CsK₂YbCr₂O₈ (space group Cm, monoclinic) was studied in r²SCAN+U, where its unit cell volume equals 466.5 Å³ and its number of formula units Z equals 2.

olivine lithium magnesium phosphate was studied in HSE06+D3, where its volume of the unit cell equals 270.2 Å³, its number of formula units Z equals 4 and its volume per atom equals 9.650 Å³.